First-principles data

La5Rh2Ga5 (space group C2/m) by DFT-r2SCAN → density of states at the Fermi energy 0.80 per eV per atom